- rhombohedral ZrPd12Cu6 (space group No. 148): r2SCAN Cu quadrupolar coupling magnitude 3.74 MHz, highest ν_NQR(Cu) 1.92 MHz
- tetragonal ScAg2Ga (space group No. 123): r2SCAN enthalpy of formation -0.18 eV per atom
- cubic Zn4Te3Se (space group No. 215), n-type carriers: PBEsol on HSE06 bands + SOC ħω_max 27 meV
- monoclinic RbAuTeSe2 (space group No. 15), lattice parameters set to CsAuTeSe2 values: PBEsol arithmetic mean of the Voigt and Reuss shear moduli 6.64 GPa, VRH Young's modulus 16.73 GPa, Hill-averaged Poisson ratio 0.260, longitudinal sound speed in the polycrystalline material 1.860 km/s, transverse elastic wave velocity in the polycrystal 1.059 km/s
- β-sodium acid sulfate: r2SCAN EFG tensor eigenvalue Vzz for Na 0.40 ×10²¹ V/m², EFG asymmetry parameter η at the Na site 0.87, Na quadrupolar coupling magnitude 1.01 MHz, highest ν_NQR(Na) 0.565 MHz, EFG tensor eigenvalue Vzz for H 2.89 ×10²¹ V/m², EFG asymmetry parameter η at the H site 0.16
- cubic UTl3 (space group No. 221): r2SCAN stiffness coefficient c11 86.3 GPa, stiffness coefficient c12 42.9 GPa, stiffness coefficient c44 32.3 GPa
- rhombohedral La2MnSn (space group No. 160): LDA (VWN) (remark: not the ground state) calculated bandgap energy 0.00 eV
- hexagonal lanthanum tribromide (0001) (space group No. 176), slab thickness = 11.1 Å: sX-LDA VBM depth below vacuum 7.33 eV
- orthorhombic LaMg2Bi2 (space group No. 63): r²SCAN+rVV10 wavelength at the reflectance minimum 690 nm, reflectance at the dip 51 %
- trigonal CrUMoO6 (space group No. 163): r²SCAN+U shifted to the HSE06 gap calculated offset of the absorption onset above the band gap 0.17 eV, threshold energy for direct absorption of 10 per micrometer 2.23 eV, α_dir(589 nm) 1.4 per μm, η_max of an ideal 0.5 μm thick solar cell (direct transitions only) 22.1 %
- La2CuAl3 (space group Cm): MACE-MPA-0 (machine-learned potential) (remark: without LO-TO splitting) top zone-centre optical mode 294 cm⁻¹
- BiInO3(100) (Pna21) covered by AlAs(110) (F-43m): r²SCAN+rVV10 interfacial work of separation 1.85 J m-2, closest atomic contact across the interface 1.77 Å, interfacial dipole energy 0.20 eV